Computed values

crystal	symmetry	case	method	result
strontium gallium germanide Sr2Ga3Ge	No. 25	cell parameters taken from Sr2Al3Ge	DFT-PBEsol	density of states within about 0.2 eV of the Fermi level 0.349 states/eV per atom; Drude plasma energy (mean over directions) 3.249 eV; resistivity times mean free path, ρλ (mean over directions) 26.60 10⁻¹⁶ Ω m²
magnesium manganese sulfide MgMnS2	No. 160	-	hybrid DFT (HSE06)	electronic permittivity 4.30; refractive index 2.07; birefringence 0.025; reflectance below the gap 0.122; electronic polarisability 11.1 Å³ per formula unit